r²SCAN with HSE06 band edges run on monoclinic Ag2CdSiSe2S2 [C2] finished: p-type limit of EF − EV = 0.23 eV, n-type doping limit (E_CBM − EF) = 0.67 eV
r²SCAN run on tetragonal Cs2Mg5Sn3 [I4/mmm] finished: average Cs Bader charge = 0.66 e, average Mg Bader charge = 1.42 e, average Sn Bader charge = -2.81 e
r²SCAN run on rhombohedral In2Ti5N3 [R-3m] finished: total e–ph coupling constant = 0.53, percentage of the electron-phonon coupling constant λ from the three lowest branches = 7 %, superconducting transition temperature = 3.1 K, Tc (anisotropic) = 4.8 K, McMillan superconducting critical temperature = 3.5 K, superconducting transition temperature from the Allen–Dynes formula = 3.6 K
r²SCAN+rVV10 run on triclinic (NH4)2Cu2P6O18·8H2O [P-1] finished: energy separation to the next valence band of the same spin = 0.24 eV, magnitude of the VBM offset between spin channels = 0.65 eV